Calculated properties

| Compound | Symmetry | Method | Remark | Result |
|---|---|---|---|---|
| B1 Ba1 Bi1 S4 | C2/m, No. 12 | r2SCAN+rVV10 | - | cell volume (28 atoms) 689.9 Å³ |
| Ag1 S1 Te1 | P2/m, No. 10 | r2SCAN | - | cell volume (Z = 2) 152.4 Å³ |
| As1 Bi3 Mg2 | C2, No. 5 | TPSS | doubtful: it relaxed to a cell whose proportions differ from the given one's by over 8% | cell volume V 361.4 Å³; number of atoms in the cell 12; volume per atom 30.12 Å³ |
| Al1 Ba1 Sn1 Zn2 | I4mm, No. 107 | r2SCAN+SOC | - | cell volume V 241.0 Å³; number of formula units Z 2 |
| O1 Zn1 | P6<sub>4</sub>22, No. 181 | PBE | - | conventional cell volume 66.66 Å³; number of formula units Z 3 |
| Li1 O3 Ta1 | Cmcm, No. 63 | MACE-MPA-0 (machine-learned potential) | - | cell volume V 295.6 Å³; number of atoms in the cell 20 |
| Ga4PSb3 | Cm | MACE-MPA-0 (machine-learned potential) | - | cell volume V 437.3 Å³; number of atoms in the cell 16 |
| SrRuF5 | C2/c | r2SCAN | - | unit cell volume 466.2 Å³; number of atoms in the cell 28; volume per atom 16.65 Å³ |
| Cu1 Ga1 La1 Ni1 | R3m, No. 160 | r2SCAN | - | unit-cell volume (hexagonal axes, 12 atoms) 227.1 Å³ |
| Ni1 Pt1 | R-3m, No. 166 | EAM (force field) | - | unit-cell volume (hexagonal axes) 155.6 Å³; number of formula units Z 6; volume per atom 12.97 Å³ |
| CrB-type YSi | Cmcm | r2SCAN | - | unit-cell volume (8 atoms) 173.8 Å³; volume per atom 21.73 Å³ |
| Al3 As1 P1 Sb1 | C222, No. 21 | r2SCAN | - | unit cell volume 577.4 Å³; number of formula units Z 4 |
| Si1 Ta1 Ti1 | Cmcm, No. 63 | MACE-MPA-0 (machine-learned potential) | - | volume of the unit cell (12 atoms) 190.0 Å³; volume per atom 15.84 Å³ |
| Ce6Ru2Pb | C2/m | r2SCAN | - | cell volume V 468.7 Å³; number of formula units Z 2 |
| Li2La2PbSi2 | Cmc21 | PBEsol | - | cell volume V (28 atoms) 628.9 Å³; volume per atom 22.46 Å³ |
| Hg1 S4 Sb2 | C2/m, No. 12 | r2SCAN+D4 | - | conventional cell volume (Z = 4) 705.6 Å³; volume per atom 25.20 Å³ |
| Ga4 S3 Se1 | P3m1, No. 156 | PET-MAD-S 1.6+D3(BJ) (machine-learned potential) | - | volume of the unit cell (8 atoms) 177.0 Å³ |
| Cu1 I1 Lu1 N1 | P3m1, No. 156 | PBE | - | unit cell volume (Z = 1) 82.18 Å³ |
| Ba1 Ge1 La1 Si1 | Cmc2<sub>1</sub>, No. 36 | r2SCAN | - | unit-cell volume 475.8 Å³; number of formula units Z 4 |
| Pt3Zn | P4/mmm | LDA | - | unit cell volume 56.54 Å³; number of atoms in the cell 4 |
| Ni3 O4 Zn1 | Pm-3n, No. 223 | PBE | - | unit cell volume 153.6 Å³; number of formula units Z 2 |
| O2 Pt1 S2 Sr2 | Imm2, No. 44 | PBE | - | unit cell volume (14 atoms) 268.8 Å³; volume per atom 19.20 Å³ |
| As2 Se3 | P-3m1, No. 164 | PET-MAD-S 1.6+D3(BJ) (machine-learned potential) | - | cell volume 115.8 Å³; number of atoms in the cell 5; volume per atom 23.17 Å³ |
| LuAlSe3 | C2/m | MACE-MPA-0 (machine-learned potential) | - | conventional cell volume 484.2 Å³; number of formula units Z 4 |